Simulation summary

Al₃NbTi₂ in P3̄m1, No. 164 by MACE-MPA-0 (machine-learned potential) => conventional cell volume 98.78 Å³, number of formula units Z 1, volume per atom 16.46 Å³
TlPbI2Br in Pmmm by PET-OMAD-S (machine-learned potential) => conventional cell volume 202.0 Å³, number of formula units Z 1